Within DFT-r2SCAN, Ga5P3As2 (C2) is found to have a cell volume of 423.6 Å³, a number of formula units Z of 2 and a volume per atom of 21.18 Å³. Within DFT-r2SCAN, CaDyCo2Si2 (P4/nmm) is found to have a cell volume of 213.4 Å³ and a number of formula units Z of 2. Within HSE06+D3, C6H8As2 (P2_1/c) is found to have a cell volume of 357.1 Å³ and a number of atoms in the cell of 32. Within r2SCAN+rVV10, KCdRuCl6 (P312) is found to have a cell volume of 244.8 Å³, a number of formula units Z of 1 and a volume per atom of 27.20 Å³. Within DFT-HSE06, CsDyCdSe3 (Cmcm) is found to have a cell volume of 775.2 Å³ and a number of atoms in the cell of 24. Within HSE06+D3, Rb12As4Se11 (P1) is found to have a cell volume (27 atoms) of 940.1 Å³. Cu2HgSnSe2S2 (Fmm2) was studied in DFT-PBEsol, where its cell volume equals 721.9 Å³ and its number of formula units Z equals 4. Cd2BeO3 (Pca2_1) was studied in DFT-r2SCAN, where its cell volume (72 atoms) equals 798.5 Å³ and its volume per atom equals 11.09 Å³. Ca9SiSb2N2 (P-3m1) was studied in DFT-r2SCAN, where its cell volume equals 346.1 Å³ and its number of formula units Z equals 1. Within DFT-r2SCAN, MnO(SO4)·H2O (C2) is found to have a cell volume of 410.4 Å³ and a number of atoms in the cell of 40. Within DFT-r2SCAN, KBiO2 (C2/c) is found to have a cell volume of 305.6 Å³, a number of formula units Z of 4 and a volume per atom of 19.10 Å³. Within DFT-r2SCAN, PbPd(BO3)2 (R-3) is found to have a cell volume (hexagonal axes) of 347.1 Å³, a number of formula units Z of 3 and a volume per atom of 11.57 Å³. Within DFT-r2SCAN, Ag2GaAlO4 (P2/m) is found to have a cell volume of 91.92 Å³ and a number of formula units Z of 1. Within PBE+D3(BJ), 3R-MoS2 (R3m) is found to have a cell volume (hexagonal axes, Z = 3) of 154.5 Å³ and a volume per atom of 17.17 Å³. BiZr2O2 (I4/mmm) was studied in DFT-r2SCAN, where its cell volume equals 162.9 Å³ and its number of atoms in the cell equals 10. Within DFT (LDA), Cs2HgSn3S8 (P2_12_12_1) is found to have a cell volume of 1554 Å³ and a number of formula units Z of 4.